* NpLi4O5 (space group I4/m): TASK calculated E_LUMO − E_HOMO 1.449 eV
* HgCdRbCsSb2 (space group P3m1), mercury-site indium, 1 out of 4: hybrid DFT (HSE06) calculated E_LUMO − E_HOMO 0.000 eV
* K2H2MnOF5 (space group P21/m): hybrid DFT (HSE06) (remark: not the ground state) calculated E_LUMO − E_HOMO 3.238 eV, maximum atom-resolved spin moment 3.457 μ_B
* Hg6CdBeSe8 (space group P-42m), neutral mercury self-interstitial, supercell of 32 atoms: DFT (r2SCAN) calculated E_LUMO − E_HOMO 0.000 eV